- KOCN [Ima2, no. 46]: DFT (r2SCAN) cell volume (Z = 4) 254.9 Å³
- Ti8CN3 [C2/m, no. 12]: DFT (r2SCAN) cell volume 301.2 Å³, number of atoms in the cell 24